First-principles data

Na₃PtPu₃S₈ (space group No. 166) was studied in r2SCAN shifted to the HSE06 gap, where its theoretical absorption edge offset above Eg equals 0.21 eV, its absorption threshold for vertical transitions at α = 10 μm⁻¹ equals 1.99 eV, its 589 nm absorption coefficient due to k-conserving transitions equals 15 per μm and its ideal PCE at 0.5 μm absorber thickness (direct transitions only) equals 24.4 %.
Within r2SCAN+rVV10 shifted to the HSE06 gap, PbO (space group No. 186) is found to have a theoretical absorption edge offset above Eg of 0.58 eV, an absorption threshold for vertical transitions at α = 10 μm⁻¹ of 3.48 eV, a 589 nm absorption coefficient due to k-conserving transitions of 0.00 per μm and an ideal PCE at 0.5 μm absorber thickness (direct transitions only) of 4.1 %.
Within r2SCAN+U shifted to the HSE06 gap, Li₄CrSiO₆ (space group No. 5) is found to have a theoretical absorption edge offset above Eg of 0.03 eV, a 589 nm absorption coefficient due to k-conserving transitions of 0.00 per μm and an ideal PCE at 0.5 μm absorber thickness (direct transitions only) of 12.6 %.
Within r2SCAN+U shifted to the HSE06 gap, Ni₂FeGeO₆ (space group No. 1) is found to have a theoretical absorption edge offset above Eg of 0.05 eV, an absorption threshold for vertical transitions at α = 10 μm⁻¹ of 2.25 eV, a 589 nm absorption coefficient due to k-conserving transitions of 0.98 per μm and an ideal PCE at 0.5 μm absorber thickness (direct transitions only) of 20.1 %.
Within r2SCAN+rVV10 shifted to the HSE06 gap, AlNbBr8 (space group Cmcm) is found to have a theoretical absorption edge offset above Eg of 0.21 eV, an absorption threshold for vertical transitions at α = 10 μm⁻¹ of 2.93 eV, a 589 nm absorption coefficient due to k-conserving transitions of 0.00 per μm and an ideal PCE at 0.5 μm absorber thickness (direct transitions only) of 10.0 %.
SrLaTa₂O₃N₃ (space group No. 1) was studied in r2SCAN shifted to the HSE06 gap, where its theoretical absorption edge offset above Eg equals 0.32 eV, its absorption threshold for vertical transitions at α = 10 μm⁻¹ equals 3.18 eV, its 589 nm absorption coefficient due to k-conserving transitions equals 0.095 per μm and its ideal PCE at 0.5 μm absorber thickness (direct transitions only) equals 14.5 %.
Within r2SCAN shifted to the HSE06 gap, Ag2Sc2US6 (space group C2/m) is found to have a theoretical absorption edge offset above Eg of 0.16 eV, an absorption threshold for vertical transitions at α = 10 μm⁻¹ of 3.58 eV, a 589 nm absorption coefficient due to k-conserving transitions of 0.00 per μm and an ideal PCE at 0.5 μm absorber thickness (direct transitions only) of 9.4 %.
CaLaNpO₆ (space group No. 163) was studied in r2SCAN shifted to the HSE06 gap+SOC, where its theoretical absorption edge offset above Eg equals 0.06 eV, its absorption threshold for vertical transitions at α = 10 μm⁻¹ equals 4.22 eV, its 589 nm absorption coefficient due to k-conserving transitions equals 0.00 per μm and its ideal PCE at 0.5 μm absorber thickness (direct transitions only) equals 6.7 %.
Ca₂PCl (space group No. 15) was studied in r2SCAN+rVV10 shifted to the HSE06 gap, where its theoretical absorption edge offset above Eg equals 0.22 eV, its absorption threshold for vertical transitions at α = 10 μm⁻¹ equals 2.78 eV, its 589 nm absorption coefficient due to k-conserving transitions equals 0.00 per μm and its ideal PCE at 0.5 μm absorber thickness (direct transitions only) equals 12.7 %.
Within r2SCAN+rVV10 shifted to the HSE06 gap, C₁₆H₈Cl₂N₂O₂S₂ (space group No. 2) is found to have a theoretical absorption edge offset above Eg of 0.00 eV, an absorption threshold for vertical transitions at α = 10 μm⁻¹ of 1.86 eV and an ideal PCE at 0.5 μm absorber thickness (direct transitions only) of 26.7 %.
Within r2SCAN+rVV10 shifted to the HSE06 gap, NaBaInSe₃ (space group No. 63) is found to have a theoretical absorption edge offset above Eg of 0.06 eV, an absorption threshold for vertical transitions at α = 10 μm⁻¹ of 3.57 eV, a 589 nm absorption coefficient due to k-conserving transitions of 1.6 per μm and an ideal PCE at 0.5 μm absorber thickness (direct transitions only) of 20.7 %.
Within r2SCAN+rVV10 shifted to the HSE06 gap, In₂Te₂Se (space group No. 109) is found to have a theoretical absorption edge offset above Eg of 0.06 eV, an absorption threshold for vertical transitions at α = 10 μm⁻¹ of 2.85 eV, a 589 nm absorption coefficient due to k-conserving transitions of 2.0 per μm and an ideal PCE at 0.5 μm absorber thickness (direct transitions only) of 22.4 %.
Within r2SCAN+rVV10 shifted to the HSE06 gap, InS (space group No. 12) is found to have a theoretical absorption edge offset above Eg of 0.52 eV, an absorption threshold for vertical transitions at α = 10 μm⁻¹ of 2.51 eV, a 589 nm absorption coefficient due to k-conserving transitions of 0.00 per μm and an ideal PCE at 0.5 μm absorber thickness (direct transitions only) of 12.0 %.
KTlMoCl₆ (space group No. 163) was studied in r2SCAN+U+rVV10 shifted to the HSE06 gap, where its theoretical absorption edge offset above Eg equals 0.76 eV, its absorption threshold for vertical transitions at α = 10 μm⁻¹ equals 2.93 eV, its 589 nm absorption coefficient due to k-conserving transitions equals 0.16 per μm and its ideal PCE at 0.5 μm absorber thickness (direct transitions only) equals 14.9 %.
Tl₃Mn₂USe₆ (space group No. 12) was studied in r2SCAN+rVV10 shifted to the HSE06 gap, where its theoretical absorption edge offset above Eg equals 0.22 eV, its absorption threshold for vertical transitions at α = 10 μm⁻¹ equals 1.59 eV, its 589 nm absorption coefficient due to k-conserving transitions equals 25 per μm and its ideal PCE at 0.5 μm absorber thickness (direct transitions only) equals 27.1 %.
Ca₂AlRuO₆ (space group No. 12) was studied in r2SCAN shifted to the HSE06 gap, where its theoretical absorption edge offset above Eg equals 0.02 eV, its absorption threshold for vertical transitions at α = 10 μm⁻¹ equals 2.59 eV, its 589 nm absorption coefficient due to k-conserving transitions equals 0.00 per μm and its ideal PCE at 0.5 μm absorber thickness (direct transitions only) equals 11.6 %.